DFT results

K2CaEuSb2 (space group P-4m2, #115) / r2SCAN+rVV10 / electron mass (in the ab plane): 0.83 m_e / electron mass (along c): 0.62 m_e
C11H13BrN2O2 (space group P21, #4) / r2SCAN+rVV10 / electron mass (along a): 1.3 m_e / electron mass (along b): 1.7 m_e
BaYMnTe4 (space group P21/m, #11) / r2SCAN+rVV10 / electron mass (along b): 0.057 m_e / electron mass (at 15° from c): 6.5 m_e / electron mass (at 15° from the normal to the bc plane): 9.6 m_e
Rb3K3Se4S2 (space group P-62m, #189) / r2SCAN+rVV10 / electron mass (in the ab plane): 2.0 m_e / electron mass (along c): 0.16 m_e
K3TlY2O6 (space group C2/m, #12) / DFT-r2SCAN / electron mass (at 5° from a): 0.53 m_e / electron mass (along b): 0.56 m_e / electron mass (at 5° from the normal to the ab plane): 0.81 m_e
calcium chlorite (Ca(ClO2)2) (space group Ccce, #68) / r2SCAN+rVV10 / electron mass (along c): 0.63 m_e / electron mass (along a): 0.66 m_e / electron mass (along b): 1.2 m_e
Li2LaTbO2Se2 (space group P4mm, #99) / DFT-r2SCAN / electron mass (in the ab plane): 1.5 m_e / electron mass (along c): 0.83 m_e
Gd3AgO6 (space group P-1, #2) / DFT-r2SCAN / electron mass (at 10° from b): 0.92 m_e / electron mass (at 8° from [10−1]): 2.4 m_e / electron mass (at 31° from the normal to the bc plane): 4.8 m_e
K2Mg2O3 (space group P21/c, #14) / DFT-r2SCAN / electron mass (at 5° from [10−1]): 0.38 m_e / electron mass (along b): 0.40 m_e / electron mass (along [101]): 0.44 m_e
SrAgP (space group I41md, #109) / DFT-r2SCAN / electron mass (in the ab plane): 0.63 m_e / electron mass (along c): 34 m_e
ZnNbF6 (space group P312) / DFT-r2SCAN / electron mass (along c): 36 m_e
K2Ag2GeS4 (space group Fddd, #70) / DFT-r2SCAN / electron mass (along c): 0.28 m_e / electron mass (along b): 0.32 m_e / electron mass (along a): 0.36 m_e
Mg3PtH6 (space group Cmc21, #36) / DFT-r2SCAN / electron mass (along b): 0.73 m_e / electron mass (along a): 0.84 m_e / electron mass (along c): 3.9 m_e
CePtCl6 (space group C2/m) / r2SCAN+rVV10 / electron mass (along c): 49 m_e
CdNp4O12 (space group P-1, #2) / DFT-r2SCAN / electron mass (at 2° from [110]): 2.9 m_e / electron mass (at 5° from [011]): 6.6 m_e / electron mass (at 4° from [101]): 18 m_e
IO2F (space group P212121) / r2SCAN+rVV10 / electron mass (along c): 1.0 m_e / electron mass (along b): 1.1 m_e / electron mass (along a): 2.3 m_e